First-principles data

| crystal | space group | method | remark | result |
|---|---|---|---|---|
| Hg3Zn2Se2Te3 | #44 | HSE06 | - | unit cell volume 602.3 Å³; number of formula units Z 2; volume per atom 30.12 Å³ |
| half-Heusler ScAuSn | - | r2SCAN | - | unit cell volume (12 atoms) 269.9 Å³ |
| Pb2ZrTaO6 | #123 | MACE-MPA-0 (machine-learned potential) | - | unit cell volume (10 atoms) 142.9 Å³ |
| GdSF | P4/nmm | PBEsol | - | unit cell volume 97.85 Å³; number of atoms in the cell 6 |
| NaCuH2O2 | C2 | MACE-MPA-0+D3(BJ) (machine-learned potential) | - | unit cell volume 135.9 Å³; number of formula units Z 2; volume per atom 11.32 Å³ |
| Hf2ZrNbN4 | P-6m2 | PBEsol | - | unit cell volume 89.96 Å³; number of formula units Z 1; volume per atom 11.24 Å³ |
| Sr4Al5 | P63/mmc | r2SCAN | - | unit cell volume 517.0 Å³; number of atoms in the cell 18 |
| GaSc2N3 | P3m1 | PET-OMAD-S (machine-learned potential) | - | unit cell volume (Z = 1) 79.53 Å³; volume per atom 13.25 Å³ |
| Sc4CB | #10 | HISS | - | unit cell volume (Z = 1) 115.8 Å³ |
| Fe2CoAu | #47 | EAM (force field) | doubtful: it relaxed to a cell whose proportions differ from the given one's by over 8% | unit cell volume (4 atoms) 51.21 Å³ |
| B1 LiCl | - | PBE+D3(BJ) | - | unit cell volume (Z = 4) 128.9 Å³ |
| LiIn2AsS2 | #119 | PET-OMat-S (machine-learned potential) | - | unit cell volume (Z = 2) 304.7 Å³ |
| Ni3Ge2Si | #59 | r2SCAN | - | unit cell volume 148.9 Å³; number of formula units Z 2 |
| WSeBr3 | C2/m | r2SCAN+rVV10 | - | unit cell volume (Z = 4) 536.2 Å³ |
| GaAlAs2 | #25 | PBEsol | - | unit cell volume 273.0 Å³; number of atoms in the cell 12 |
| Co2SbAsO2 | #4 | r2SCAN | - | unit cell volume 151.0 Å³; number of atoms in the cell 12; volume per atom 12.58 Å³ |
| Tl2Cr4O9 | P-3c1 | PBE+U | - | unit cell volume (Z = 2) 353.1 Å³; volume per atom 11.77 Å³ |
| ZrMo3S6Te2 | #156 | BEEF-vdW | - | unit cell volume 265.0 Å³; number of formula units Z 1 |
| K2NpTe3 | #12 | r2SCAN+rVV10 | - | unit cell volume 895.2 Å³; number of formula units Z 4 |
| InAl2P2Bi | #44 | LDA | - | unit cell volume 296.4 Å³; number of atoms in the cell 12; volume per atom 24.70 Å³ |
| Mg8MnMo15O32 | #2 | r2SCAN+U | - | unit cell volume (56 atoms) 673.7 Å³ |
| Na2CrTcO6 | #14 | r2SCAN+U | - | unit cell volume 210.2 Å³; number of atoms in the cell 20; volume per atom 10.51 Å³ |
| GeAsP | #1 | r2SCAN+rVV10 | - | unit cell volume 134.3 Å³; number of atoms in the cell 6 |
| LaNiSnSi | #63 | PBEsol | - | unit cell volume (16 atoms) 323.0 Å³; volume per atom 20.18 Å³ |